Computed values

With r2SCAN, we obtain for AuSr$_3$ (Cmcm) a volume of the conventional unit cell of 664.0 Å³ and a number of atoms in the cell of 16.